Crystal  Space group  System  Functional  Average distance from the impurity site to the 6 nearest atoms [angstrom]  Atomic volume change ΔΩ/Ω_0 [%]
Ti7NbN8  No. 166  substitutional Bi impurity at the Ti site (BiTi) (site 1 of 4), 14.3% Bi doping  r2SCAN meta-GGA  2.914  12.88